DFT results

Compound	Space group	Functional	Remark	Magnetic moment per formula unit [μB]
VCoGe	Pnma	r2SCAN	-	0.00
Al6PdMg	P4/mmm, tetragonal	r2SCAN	-	0.00
Ba3K6P4	R3m, rhombohedral	PBEsol	-	0.00
WK3P3	Cmce, orthorhombic	r2SCAN+rVV10	the magnetic order is undecided	0.00
PtNi2Co	I4/mmm, tetragonal	r2SCAN	-	3.90
FeTa2O6	P42/mnm	r2SCAN+U	-	0.00
IrCs4S4	C2/m, monoclinic	HSE06	not the ground state	3.00
AlCa3P3	Pnma, orthorhombic	r2SCAN	-	0.00